We ran GGA-PBEsol on GaAl7Sb7As (space group Pmm2) and found that its cell volume V (16 atoms) is 455.2 Å³.